According to DFT-r2SCAN, tetragonal InPd2Yb2 (space group P4/mbm) has a volume of the unit cell (10 atoms) of 217.8 Å³.
At the DFT-PBEsol level, rhombohedral SnNb3Hf3Sb (space group R3) shows a volume of the unit cell (hexagonal axes) of 465.3 Å³ and a number of formula units Z of 3.
At the DFT-r2SCAN level, orthorhombic Ru2MoW (space group Cmmm) shows a volume of the unit cell of 117.2 Å³, a number of formula units Z of 2 and a volume per atom of 14.65 Å³.
According to DFT-r2SCAN, W3BC (space group Cmcm) has a volume of the unit cell of 232.8 Å³, a number of formula units Z of 4 and a volume per atom of 11.64 Å³.
According to DFT-r2SCAN, La2MgSi2 (space group Immm) has a volume of the unit cell of 252.4 Å³ and a number of atoms in the cell of 10.
At the DFT-PBEsol level, CuRh2O4 (space group Fd-3m) shows a volume of the unit cell of 609.6 Å³ and a number of formula units Z of 8.
At the SCAN level, cubic NbZrBa2O6 (space group Fm-3m) shows a volume of the unit cell of 576.2 Å³ and a number of atoms in the cell of 40.
According to DFT-r2SCAN, orthorhombic VBaOF5 (space group Pbcm) has a volume of the unit cell of 478.7 Å³ and a number of atoms in the cell of 32.
At the r2SCAN+rVV10 level, triclinic NH4TlCl3 (space group P1) shows a volume of the unit cell (Z = 4) of 634.7 Å³ and a volume per atom of 17.63 Å³.
According to DFT-PBEsol, tetragonal W2GeSiO8 (space group P-4m2) has a volume of the unit cell of 301.4 Å³ and a number of formula units Z of 1.
According to DFT-r2SCAN, orthorhombic Fe4ZrSi2 (space group Pnnm) has a volume of the unit cell of 187.9 Å³, a number of formula units Z of 2 and a volume per atom of 13.42 Å³.
At the DFT-r2SCAN level, cubic LiBC4N4 (space group P-43m) shows a volume of the unit cell of 172.9 Å³ and a number of atoms in the cell of 10.
According to DFT-r2SCAN, rhombohedral VSnO2 (space group R-3m) has a volume of the unit cell (hexagonal axes, 12 atoms) of 162.4 Å³.
At the DFT-r2SCAN level, orthorhombic SnSiO4 (space group Cmmm) shows a volume of the unit cell of 118.6 Å³ and a number of formula units Z of 2.
At the DFT-PBEsol level, Cs2LiBiCl6 (space group Fm-3m) shows a volume of the unit cell (40 atoms) of 1154 Å³.
According to DFT (LDA), orthorhombic HfZr3O8 (space group Amm2) has a volume of the unit cell of 259.1 Å³ and a number of formula units Z of 2.
At the optB88-vdW level, monoclinic Ga5N2PSb2 (space group Cm) shows a volume of the unit cell (Z = 2) of 399.1 Å³.
According to DFT-r2SCAN, tetragonal Ga2ZnGeN4 (space group I-42m) has a volume of the unit cell (Z = 2) of 181.4 Å³.
At the optPBE-vdW level, tetragonal Ga6NiLi (space group P4/mmm) shows a volume of the unit cell of 145.5 Å³ and a number of formula units Z of 1.
According to r2SCAN+rVV10, monoclinic Co2NBr (space group C2) has a volume of the unit cell (Z = 4) of 242.2 Å³.
According to r2SCAN+rVV10, triclinic TcNaCl4 (space group P-1) has a volume of the unit cell (Z = 2) of 280.2 Å³.
At the SevenNet-l3i5 (machine-learned potential) level, In2Ga3N5 (space group C2) shows a volume of the unit cell of 267.5 Å³ and a number of atoms in the cell of 20.
At the DFT-PBE level, rhombohedral MgPbSeTe (space group R3m) shows a volume of the unit cell (hexagonal axes) of 337.9 Å³ and a number of formula units Z of 3.
At the DFT-PBEsol level, tetragonal InPd2Y2 (space group P4/mbm) shows a volume of the unit cell (10 atoms) of 213.1 Å³.